GaSb(110) slab, 10.8 Å thick film by PBEsol => conduction band minimum below the vacuum level 4.07 eV; vs experiment: surface electron affinity 4.06 eV (single crystal, (110) face, photoelectric threshold minus gap)
Si3Ge2Sn(11-20) slab [P3m1], H-terminated 4.1 Å slab by LDA => conduction band minimum below the vacuum level 2.92 eV
Na2H6SnS6, 2D sheet by r2SCAN => conduction band minimum below the vacuum level 2.74 eV
CdCl2 [P-4m2], 2D sheet, 1L by PBE0@PBE => conduction band minimum below the vacuum level 3.47 eV
GaAs(110) slab, 8.1 Å thick film by PBEsol => conduction band minimum below the vacuum level 3.82 eV; vs experiment: surface electron affinity 4.07 eV (single crystal, (110) face, photoelectric threshold minus gap)
In2PAs [Pmn21], (100) surface, 6.4 Å film by WC => conduction band minimum below the vacuum level 4.50 eV
monoclinic AlNbO4(100) slab [C2/m], 17.4 Å thick film by PBEsol => conduction band minimum below the vacuum level 4.50 eV
PbBr2 [Cmce], 2D sheet, 3-layer-thick film by HSE06@PBE => conduction band minimum below the vacuum level 4.03 eV
CsICl2(11-20) slab [R-3m], 6.0 Å thick film by PBE+D3 => conduction band minimum below the vacuum level 3.64 eV
ScSbSeTe2, 2D sheet, 2L, parallel, top-layer Se over bottom-layer Sc by PBE+D3(BJ) (remark: doubtful) => conduction band minimum below the vacuum level 5.26 eV
GaNO4 [I-4], (100) surface, 9.1 Å film by PBEsol => conduction band minimum below the vacuum level 4.62 eV
ordered Hf0.5Zr0.5S2, 2D sheet, εxx = +3.6%, other strain components zero, x ∥ shortest lattice vector by r2SCAN => conduction band minimum below the vacuum level 5.15 eV
SnPtS4, 2D sheet by PBEsol => conduction band minimum below the vacuum level 4.84 eV
ordered ZnS0.5Se0.5(11-20) slab [P3m1], 5.9 Å thick film by PBE => conduction band minimum below the vacuum level 3.62 eV
Pb2CdS2Se(10-10) slab [P-3m1], 10.7 Å thick film by PBEsol => conduction band minimum below the vacuum level 4.43 eV
ordered Sn0.5Si0.5O2(100) slab [P21], 9.3 Å thick film by HSE06@PBE => conduction band minimum below the vacuum level 5.24 eV
Bi2Se2Te, sheet, two layers, parallel, Se over Bi by PBE+D3(BJ) => conduction band minimum below the vacuum level 4.71 eV
ordered Si0.5Sn0.5(100) slab [Imm2], H-terminated 6.3 Å slab by r2SCAN => conduction band minimum below the vacuum level 3.21 eV
SnS2, 2D sheet, 2L, parallel, top-layer S over bottom-layer Sn by r2SCAN+rVV10 => conduction band minimum below the vacuum level 5.41 eV
Bi3SbTe6 [Cm], 2D sheet, 1L by HSEsol => conduction band minimum below the vacuum level 4.38 eV
GeSc2Se2Te2, sheet by HSE06 (remark: doubtful) => conduction band minimum below the vacuum level 4.90 eV
CdI2, sheet by HSE06 => conduction band minimum below the vacuum level 3.62 eV
YAlO3, (11-20) surface slab, roughly 11 angstroms thick, using the ordered phase's crystallographic axes by LDA => conduction band minimum below the vacuum level 2.77 eV
ordered PbSe0.125S0.875, 2D sheet by revTPSS => conduction band minimum below the vacuum level 2.74 eV
HfZr2S6, 2D sheet by PBEsol => conduction band minimum below the vacuum level 5.32 eV
SnGe2Si3P6, 2D sheet by PBE0@PBE => conduction band minimum below the vacuum level 3.42 eV
MoS2, Nb substituting for Mo in a sheet, 1 in 12 by r2SCAN+D3(BJ)-ATM => conduction band minimum below the vacuum level 6.00 eV
rock-salt PbTe [Fm-3m], (110) surface, 11.6 Å film by PBE0@PBE => conduction band minimum below the vacuum level 3.87 eV; vs experiment: PbTe (Fm-3m): surface electron affinity 4.7 eV
ordered GaTe0.5Se0.5, 2D sheet, 180°-twisted bilayer with Te in the hollow position by LDA (remark: doubtful) => conduction band minimum below the vacuum level 4.69 eV
CsKSe(110) slab [F-43m], 8.5 Å thick film by PBEsol => conduction band minimum below the vacuum level 1.79 eV
PdHfO3(11-20) slab [R-3], 5.5 Å thick film by PBE (remark: doubtful: the cells may differ in a second way, such as a distortion that only some of them made, so their differences needn't come from the stated change) => conduction band minimum below the vacuum level 4.87 eV
PtSe2, 2D sheet by HSEsol => conduction band minimum below the vacuum level 4.29 eV